crystal	symmetry	theory	result
Tm4B3C4(110) slab	P-1	DFT (r2SCAN)	work function 3.1 eV
Rh2Zr2O7	Fd-3m	r2SCAN shifted to the HSE06 gap	onset of direct absorption at 10 per μm 3.81 eV; direct absorption at 589 nm 0.00 per μm; efficiency of an ideal solar cell 0.5 μm thick by direct absorption 1.2 %